{"compound": "AgIn2Sn", "space_group": "P4/mmm", "method": "DFT-r2SCAN", "abs. cross section per particle volume (small sphere in water, 400–700 nm) [μm²/μm³]": 4.7, "abs. cross section per particle volume (small sphere in water, 700–1350 nm) [μm²/μm³]": 1.2}
{"compound": "Mg2O7PV", "space_group": "Cm, #8", "system": "neutral v_{P}, P-rich", "method": "DFT-r2SCAN", "energy of formation with atoms fixed at their unrelaxed positions [eV]": 17.03, "change in net magnetisation [Bohr magnetons]": 1}
{"compound": "Ge2O8Sr3Zn", "space_group": "P-3m1, #164", "method": "DFT-r2SCAN", "band gap pressure coefficient [meV/GPa]": 36.1, "theoretical V(dE_g/dV) [eV]": -3.71, "theoretical change in the smallest direct energy gap per unit volumetric strain [eV]": -5.35, "B [GPa]": 103}
{"compound": "AgCd2GaS4", "space_group": "Pmn21", "method": "DFT-r2SCAN", "avg. Bader vol. (Ag) [Å^3]": 22.7, "avg. Bader vol. (Cd) [Å^3]": 20.3, "avg. Bader vol. (Ga) [Å^3]": 12.6, "avg. Bader vol. (S) [Å^3]": 28.0}
{"compound": "BeK2S4Sn", "space_group": "I-4, #82", "method": "r2SCAN+rVV10", "average electron effective mass [m0]": 0.63}
{"compound": "La2RhPdGe4", "space_group": "Pm", "method": "DFT-HSE06", "density of states within about 0.4 eV of the Fermi energy [states/eV per atom]": 0.371}
{"compound": "Sr2Ca(BO3)2", "space_group": "C2/m", "system": "at 300 K", "method": "DFT-r2SCAN", "frequency at which the normalised accumulated lattice thermal conductivity reaches 50% [cm^-1]": 66, "frequency at which the normalised accumulated lattice thermal conductivity reaches 90% [cm^-1]": 259}
{"compound": "RbSbV2O6", "space_group": "I-42m", "method": "DFT-r2SCAN", "net magnetization [μ_B/atom]": 0.20}
{"compound": "BaCaS4Sr2", "space_group": "P2/m, #10", "method": "optB88-vdW", "hole eff. mass (directional harmonic avg.) [m0]": 0.523}
{"compound": "Cu2SiTe4", "space_group": "P-42m, #111", "method": "r2SCAN+rVV10", "optical reflectivity R at 450 nm [%]": 25, "optical reflectivity R at 550 nm [%]": 18, "optical reflectivity R at 633 nm [%]": 18, "optical reflectivity R at 650 nm [%]": 19}
{"compound": "Ruddlesden-Popper SrLa2Al2O7", "space_group": "I4/mmm", "system": "Si on Al's site, in the growth that favours it most", "method": "r2SCAN with HSE06 band edges", "remark": "further charges may be stable", "formation energy E_f of the defect with charge +1 for a Fermi level at the top of the valence band [eV]": -2.06, "formation energy E_f of the defect with charge 0 for a Fermi level at the top of the valence band [eV]": 2.29}
{"compound": "AsInO6Zn2", "space_group": "C2/c, #15", "method": "DFT-r2SCAN", "avg. Bader vol. (Zn) [Å^3]": 10.4, "avg. Bader vol. (In) [Å^3]": 11.6, "avg. Bader vol. (As) [Å^3]": 6.2, "avg. Bader vol. (O) [Å^3]": 12.4}
{"compound": "B12NaSr", "space_group": "Fm-3m, #225", "method": "DFT-r2SCAN", "interband contribution to ε2 at 3 eV": 3.5, "interband contribution to ε2 at 5 eV": 6.1}
{"compound": "double perovskite Ca2NiO6Os", "method": "r2SCAN+U", "avg. Bader vol. (Ca) [Å^3]": 11.1, "avg. Bader vol. (Ni) [Å^3]": 8.6, "avg. Bader vol. (Os) [Å^3]": 9.9, "avg. Bader vol. (O) [Å^3]": 12.1}
{"compound": "Se2Te", "space_group": "C2/m, #12", "system": "2D form, 4 layers", "method": "r2SCAN+D3(BJ)", "cleaving energy [J/m²]": 0.37}
{"compound": "tetragonal SrHfO3", "space_group": "I4/mcm", "system": "+3% biaxial strain in the (001) plane", "method": "optB88-vdW", "volume per atom [Å³ per atom]": 14.4}
{"compound": "CaMgCuGe2", "space_group": "I-4m2", "method": "DFT-r2SCAN", "interband contribution to ε2 at 3 eV": 13, "interband contribution to ε2 at 5 eV": 8.8}
{"compound": "HgNp3Rb2S8", "space_group": "R3m, #160", "method": "r2SCAN+rVV10", "conduction-band effective mass parallel to the ab plane [m0]": 7.4}
{"compound": "Mg2PdPt3Si4", "space_group": "P-4m2, #115", "method": "DFT-r2SCAN", "number of 4d electrons per palladium atom in filled states": 9.3, "mean energy of the filled palladium 4d states measured from the Fermi level [eV]": -4.52, "number of 5d electrons per platinum atom in filled states": 9.0, "mean energy of the filled platinum 5d states measured from the Fermi level [eV]": -4.85, "number of 3p electrons per silicon atom in filled states": 3.1, "mean energy of the filled silicon 3p states measured from the Fermi level [eV]": -4.57}
{"compound": "glassy Ge0.05Te0.1Se0.85", "method": "r2SCAN+rVV10", "remark": "a learned potential made the glass", "density d [g/cm3]": 4.40}
{"compound": "BiF6MnTl", "space_group": "P-31c, #163", "method": "r2SCAN+U shifted to the HSE06 gap", "long-wavelength index of refraction": 1.64, "high-frequency dielectric constant ε∞": 2.69, "refractive index n (λ = 589 nm)": 1.67, "birefringence in the long-wavelength limit": 0.039, "Δn at 589 nm": 0.041, "νd": 32}
{"compound": "S2Se4TiV2", "space_group": "P3m1, #156", "method": "r2SCAN+rVV10", "avg. Bader vol. (Ti) [Å^3]": 9.0, "avg. Bader vol. (V) [Å^3]": 9.9, "avg. Bader vol. (Se) [Å^3]": 26.5, "avg. Bader vol. (S) [Å^3]": 26.0}
{"compound": "La6O6Se3Te2Zn2", "space_group": "Imm2, #44", "method": "evGW0", "theoretical electronic band gap [eV]": 3.36}
{"compound": "O6Sc2U", "space_group": "P4_2/mnm, #136", "method": "DFT-r2SCAN", "dNN(U–O) [Å]": 2.08, "dNN(Sc–O) [Å]": 2.10}